crystal & symmetry & system & functional & remark & result & measured \\
\hline
FeI$_2$ (ferrous iodide) & #12 & - & r2SCAN+U+rVV10 & - & K/G 1.85; longitudinal speed of sound 2.60 km/s; v$_t$ 1.46 km/s; average acoustic velocity 1.62 km/s; T$_D$ 152 K; κ$_L$,min 0.30 W m⁻¹ K⁻¹ & - \\
monoclinic neodymium aluminum borate & #15 & - & r2SCAN shifted to the HSE06 gap & - & long-wavelength index of refraction 1.73; optical dielectric constant 2.99; index of refraction at 589 nm 1.74; optical birefringence (λ → ∞) 0.074; birefringence at a wavelength of 589 nm 0.076; V$_d$ 75 & NdAl3(BO3)4 (huntite, R32): refractive index = 1.79 (in the basal plane) \\
Na$_3$Bi$_3$ZrS$_8$ & #166 & - & DFT-r2SCAN & doubtful & harmonic mean of the directional hole effective masses 0.517 m_0 & - \\
Ba2Ni3 & P-3m1 & - & DFT-r2SCAN & - & lowest optical-branch frequency at the BZ center (negative for an imaginary mode) 25.14 1/cm & - \\
orthorhombic Nb$_2$B$_3$(010)/cubic ZnS(110) & - & - & r2SCAN+rVV10 & this method failed a lab check: work of separation & ideal work of separation (W$_{sep}$) 2.20 J/m2 & - \\
KSbP$_2$Se$_6$ & #4 & - & rev-vdW-DF2 & - & enthalpy of formation -0.35 eV per atom & - \\
Pb$_3$Cl$_4$Br$_2$ & #164 & - & DFT-HSE06 & - & calculated E$_g$ 3.94 eV & - \\
Ca2LaAgSe4 & P2/m & - & HSE06 + SOC & - & 900 K thermoelectric power (TEP) without doping -496 uV/K & - \\
double perovskite Ca2MnWO6 & - & at T = 300 K & r2SCAN+U & - & lattice thermal conductivity along the a axis 3.8 W m⁻¹ K⁻¹; LTC along the b-axis 3.5 W m⁻¹ K⁻¹; κ$_L$,c 3.7 W m⁻¹ K⁻¹ & - \\
BiSbTe$_3$ & #10 & Cr on the Bi site & r2SCAN+rVV10 with HSE06 band edges & - & (0/-) CTL above the VBM 0.51 eV; (0/-) CTL below the CBM 0.12 eV & - \\
Ti$_2$Ir & #139 & (100) face, 6.1 Å film & PET-OMat-S (machine-learned potential) & - & surface formation energy 2.45 J/m2 & - \\
SrCo2(PO4)2 & P-1 & - & r2SCAN+U shifted to the HSE06 gap & - & index of refraction at 4° to the b-axis for a wavelength of 589 nm 1.72; principal refractive index at 589 nm (axis inclined 20° to c) 1.74; index of refraction at 589 nm approximately perpendicular to the bc-plane 1.76 & - \\
MnP-type iridium monosilicide & #62 & - & r2SCAN0 & - & calculated E$_g$ 0.00 eV & - \\
BaSrAu2Ga2Sn4 & Amm2 & - & DFT-HSE06 & - & atomic volume 25.8 Å^3/atom & - \\
keutschite (AgCu$_2$AsS$_4$) & - & - & DFT-r2SCAN & - & highest phonon frequency ω$_{max}$ 365 1/cm; highest zone-center longitudinal optical phonon frequency 357 1/cm; ⟨ω$_{ph}$⟩ 186 1/cm; Debye characteristic temperature from the first moment of the phonon spectrum 357 K; largest gap in the vibrational density of states (VDOS) 43 1/cm; ZPE 34.6 meV per atom & - \\
Ti$_4$GaSb & #124 & - & DFT-r2SCAN & - & DOS at the Fermi level 0.55 per eV per atom & - \\
Rh$_3$Cu & #139 & (100) face, 7.5 Å film & DFT-r2SCAN & - & density of states within about 0.2 eV of the Fermi energy 1.706 states/eV per atom & - \\
fluorite CaF$_2$(111) covered by cubic CeO$_2$(111) & - & - & r2SCAN+rVV10 with HSE06 band edges & - & valence band offset of CeO$_2$ with respect to CaF$_2$ 2.48 eV; conduction band offset of CeO$_2$ with respect to CaF$_2$ -3.53 eV & - \\
Ba$_2$Pt$_2$Ge & #15 & - & DFT-r2SCAN & - & ε$_2$ at 3 eV excluding the intraband (Drude) term 8.7; ε$_2$ at 5 eV excluding the intraband (Drude) term 6.8 & - \\
IrInGa2 & Cmcm & - & DFT-r2SCAN & - & ε$_1$ at 633 nm 4.8; imaginary permittivity ε″ at 633 nm 22 & - \\
Au5GaSn & P4/mmm & - & DFT-r2SCAN & elastically unstable & elastic modulus c$_{11}$ 121 GPa; elastic modulus c$_{12}$ 92.6 GPa; elastic modulus c$_{13}$ 107 GPa; elastic modulus c$_{33}$ 102 GPa; elastic modulus c$_{44}$ 1.4 GPa; elastic modulus c$_{66}$ -2.4 GPa & - \\
ScIn$_2$AlN$_4$ & #166 & - & vdW-DF-cx & - & lowest optical-branch frequency at the BZ center (negative for an imaginary mode) 96.46 1/cm & - \\
Cs$_2$MgCd$_2$Te$_4$ & #12 & - & r2SCAN+rVV10 & - & energy offset between the first and second valence bands 0.00 eV & - \\
Ba$_2$CN$_2$Br$_2$ & #12 & (010) face, 4.6 Å film & DFT (LDA) & doubtful: it includes the strain energy of another functional's geometry & surface formation energy 0.41 J/m2 & - \\
Ga$_3$AlP$_4$ & #121 & Se on the P site, 1 in 16 & DFT-r2SCAN & - & unit-cell parameter a 5.494 Å; c 10.87 Å; mean distance between the dopant and its 4 nearest neighbours 2.528 Å; volume change per atom 0.816 % & - \\
Tl$_3$Mg$_2$CoF$_9$ & #164 & - & r2SCAN+U & - & Curie–Weiss temperature -1.7 K & - \\
Na2HfWO6 & R-3 & - & r2SCAN shifted to the HSE06 gap & - & direct absorption onset at α = 1 μm⁻¹ 4.21 eV; calculated absorption onset energy minus bandgap 0.32 eV; direct absorption onset at α = 10 μm⁻¹ 4.42 eV; linear absorption coefficient (direct transitions, 589 nm) 0.00 per μm; photovoltaic efficiency limit of a 0.5 μm film from direct optical transitions 0.0 % & - \\
Ca$_2$SnO$_4$ (calcium orthostannate) & #55 & O vacancy defect, site 4g at 0.23 0.05 0 & r2SCAN with HSE06 band edges & further charges may be stable & zero-phonon line (ZPL) for hole capture at q = +1 2.79 eV; average phonon energy for hole capture in charge state +1 47 meV & - \\
Zr12In3Sb & Pmmm & - & DFT-r2SCAN & - & enthalpy of formation -0.33 eV per atom & - \\
K$_3$V$_2$MoO$_8$ & #164 & - & r2SCAN+U & - & density-of-states mass of conduction electrons 5.5 m_0; conduction band effective density of states N$_c$ at 300 K 3.2e+20 cm^-3; energy difference from the first conduction band to the next with the same spin 0.07 eV; m$_h$ 2.6 m_0; hole DOS mass m$_{dh}$ 7.6 m_0; effective density of states at the valence band edge at 300 K 5.3e+20 cm^-3 & - \\
Pt3Ge0.25Ga0.75 & I4/mcm & random alloy & DFT-r2SCAN & - & enthalpy of formation -0.44 eV per atom & - \\
a-Ge$_{40}$Te$_{37}$Sb$_{23}$ & - & - & r2SCAN+rVV10 & a learned potential made the glass; its conductivities tend to be high & minimum thermal conductivity at 300 K (Cahill-Pohl model) 0.32 W m⁻¹ K⁻¹; Cahill-Pohl lower limit to the thermal conductivity at high T 0.32 W m⁻¹ K⁻¹; longitudinal speed of sound 2.67 km/s; shear wave velocity 1.49 km/s & - \\